DFT results

compound & symmetry & method & unit cell volume [Å³] & number of formula units Z & volume per atom [Å³] \\
\hline
ScGa₇N₈ & Cm & DFT-HSE06 & 375.7 & 2 & 11.74 \\
Ca₂Rh₁₂Sb₇ & P6̄ & DFT-r2SCAN & 381.4 & 1 & 18.16 \\